Calculated properties

r²SCAN predicts that W2MoCr (space group P4/mmm) has a DOS(EF) of 0.51 per eV per atom.
DD-RSH-CAM gives S vacancy in Lu5GaS9 (space group P-1) (site 2i at 0.09 0.98 0.81) (remark: further charges may be stable) a (2+/+) thermodynamic transition level above the valence band edge of 2.13 eV, a (2+/+) thermodynamic transition level below the conduction band edge of 1.17 eV, a (+/0) thermodynamic transition level above the valence band edge of 2.80 eV and a (+/0) thermodynamic transition level below the conduction band edge of 0.50 eV.